First-principles data

- BaCu$_2$Ga$_3$ in Cmcm: r2SCAN quadrupole coupling size (Cu) 8.56 MHz, highest NQR line (Cu) 4.67 MHz
- BaSrAu in P3m1: r2SCAN+rVV10 quadrupole coupling size (Sr) 6.54 MHz, highest NQR line (Sr) 1.09 MHz
- TiNbSi$_2$Sb$_2$ in P4mm: r2SCAN quadrupole coupling size (Nb) 37.9 MHz, highest NQR line (Nb) 6.32 MHz, field gradient Vzz (Si) -4.76 ×10²¹ V/m², field gradient's asymmetry (Si) 0.11
- Zn3Ga3Al in P63/m: r2SCAN quadrupole coupling size (Ga) 5.21 MHz, highest NQR line (Ga) 2.67 MHz, field gradient Vzz (Al) 0.65 ×10²¹ V/m², field gradient's asymmetry (Al) 0.00, quadrupole coupling size (Al) 2.29 MHz, highest NQR line (Al) 0.687 MHz
- Zr$_6$RuAs$_2$ in P$\bar{6}$2m: r2SCAN quadrupole coupling size (As) 9.90 MHz, highest NQR line (As) 4.95 MHz
- GaCrS$_3$ in Pnma: r2SCAN quadrupole coupling size (Cr) 3.69 MHz, highest NQR line (Cr) 1.94 MHz
- KBiVCl6 in P-31c: r2SCAN+U+rVV10 quadrupole coupling size (Bi) 64.2 MHz, highest NQR line (Bi) 10.7 MHz, field gradient Vzz (V) 0.109 ×10²¹ V/m², field gradient's asymmetry (V) 0.00, quadrupole coupling size (V) 0.137 MHz, highest NQR line (V) 0.029 MHz
- LiTl$_2$CuS$_2$ in Ibam: r2SCAN+rVV10 quadrupole coupling size (S) 7.21 MHz, highest NQR line (S) 3.88 MHz
- LiZnI$_3$ in P$\bar{1}$: r2SCAN+rVV10 quadrupole coupling size (Zn) 11.3 MHz, highest NQR line (Zn) 3.22 MHz
- Hf$_2$InB in R$\bar{3}$m: r2SCAN quadrupole coupling size (In) 525 MHz, highest NQR line (In) 87.5 MHz, field gradient Vzz (B) 0.14 ×10²¹ V/m², field gradient's asymmetry (B) 0.00, quadrupole coupling size (B) 0.139 MHz, highest NQR line (B) 0.069 MHz
- Pd$_2$TiGe in I4/mmm: r2SCAN quadrupole coupling size (Ti) 19.9 MHz, highest NQR line (Ti) 4.26 MHz, field gradient Vzz (Ge) 12.7 ×10²¹ V/m², field gradient's asymmetry (Ge) 0.00, quadrupole coupling size (Ge) 60.1 MHz, highest NQR line (Ge) 10.0 MHz
- Ca$_2$Pt$_2$As in Immm: r2SCAN quadrupole coupling size (As) 91.6 MHz, highest NQR line (As) 45.9 MHz
- GaCrTeO$_6$ in P4$_2$nm: r2SCAN+U quadrupole coupling size (Cr) 4.40 MHz, highest NQR line (Cr) 2.22 MHz, field gradient Vzz (Te) -3.43 ×10²¹ V/m², field gradient's asymmetry (Te) 0.65
- Ca$_3$GeO$_4$Cl$_2$ in Pnma: r2SCAN quadrupole coupling size (Cl) 7.50 MHz, highest NQR line (Cl) 3.82 MHz
- Ta2NbTe6 in C2/m: r2SCAN+rVV10 quadrupole coupling size (Nb) 46.7 MHz, highest NQR line (Nb) 7.17 MHz
- Ta$_7$Nb$_2$Pd in P$\bar{1}$: r2SCAN quadrupole coupling size (Pd) 31.4 MHz, highest NQR line (Pd) 8.41 MHz
- V2O3(OH)2 in C2/m: r2SCAN+U+rVV10 quadrupole coupling size (H) 0.189 MHz, highest NQR line (H) 0.145 MHz
- NiPt$_3$Al in Cmcm: r2SCAN quadrupole coupling size (Al) 2.63 MHz, highest NQR line (Al) 0.763 MHz
- Zr2V3Ni in P63/mmc: r2SCAN quadrupole coupling size (V) 3.27 MHz, highest NQR line (V) 0.702 MHz, field gradient Vzz (Ni) -2.17 ×10²¹ V/m², field gradient's asymmetry (Ni) 0.18, quadrupole coupling size (Ni) 8.50 MHz, highest NQR line (Ni) 4.27 MHz
- Mg$_3$Au$_2$In$_3$ in P$\bar{6}$2m: r2SCAN quadrupole coupling size (In) 97.5 MHz, highest NQR line (In) 14.8 MHz
- CaAlB3O7 in Cmme: r2SCAN quadrupole coupling size (Al) 12.4 MHz, highest NQR line (Al) 3.56 MHz
- YSnBi$_2$ in P4/mmm: r2SCAN+rVV10 quadrupole coupling size (Bi) 412 MHz, highest NQR line (Bi) 68.6 MHz